1. Ba-Mg-Ag-Al compound Ba2MgAg6Al (R-3m): DFT (r2SCAN) real part of the dielectric constant at a wavelength of 633 nm -13, imaginary permittivity ε″ at 633 nm 11
2. Ca-Pt-Ga compound Ca3Pt4Ga4 (I-43m): DFT (r2SCAN) real part of the dielectric constant at a wavelength of 633 nm -5.5, imaginary permittivity ε″ at 633 nm 12
3. Y2Ga5Al (I4/mmm): DFT (r2SCAN) real part of the dielectric constant at a wavelength of 633 nm -12, imaginary permittivity ε″ at 633 nm 36
4. Pt-Au compound PtAu15 (P-6m2): DFT (r2SCAN) real part of the dielectric constant at a wavelength of 633 nm -8.7, imaginary permittivity ε″ at 633 nm 7.5
5. Ca-Rh-Ir-Al compound CaRhIr2Al4 (R-3m): DFT (r2SCAN) real part of the dielectric constant at a wavelength of 633 nm 0.94, imaginary permittivity ε″ at 633 nm 21
6. Zr4CO (P2/m): DFT (r2SCAN) real part of the dielectric constant at a wavelength of 633 nm 2.6, imaginary permittivity ε″ at 633 nm 17
7. SrMgZn2In2 (P-3m1): DFT (r2SCAN) real part of the dielectric constant at a wavelength of 633 nm -6.7, imaginary permittivity ε″ at 633 nm 31
8. Hf3V8W (P3m1): DFT (r2SCAN) real part of the dielectric constant at a wavelength of 633 nm -1.9, imaginary permittivity ε″ at 633 nm 35
9. Nb-Ir-Ga compound Nb14IrGa (Cmmm): DFT (r2SCAN) real part of the dielectric constant at a wavelength of 633 nm -9.5, imaginary permittivity ε″ at 633 nm 26
10. Nb-V-Ru compound Nb5VRu2 (I4/mmm): DFT (r2SCAN) real part of the dielectric constant at a wavelength of 633 nm -7.5, imaginary permittivity ε″ at 633 nm 41
11. Nb-Pd-Pt compound Nb2PdPt6 (C2/m): DFT (r2SCAN) real part of the dielectric constant at a wavelength of 633 nm 1.1, imaginary permittivity ε″ at 633 nm 31
12. nickel arsenide Ni5As (Cmmm): DFT (r2SCAN) real part of the dielectric constant at a wavelength of 633 nm -10, imaginary permittivity ε″ at 633 nm 24
13. terbium iridium silicide TbIrSi3 (I4mm): DFT (r2SCAN) real part of the dielectric constant at a wavelength of 633 nm 0.85, imaginary permittivity ε″ at 633 nm 25
14. V-Fe-Pd compound VFePd2 (P4/mmm): DFT (r2SCAN) real part of the dielectric constant at a wavelength of 633 nm -1.4, imaginary permittivity ε″ at 633 nm 38
15. Ca-Pd-Zn compound Ca2Pd4Zn5 (Fmmm): DFT (r2SCAN) real part of the dielectric constant at a wavelength of 633 nm -12, imaginary permittivity ε″ at 633 nm 12
16. Sc-Pd compound ScPd (Cmcm): DFT (r2SCAN) real part of the dielectric constant at a wavelength of 633 nm -4.0, imaginary permittivity ε″ at 633 nm 16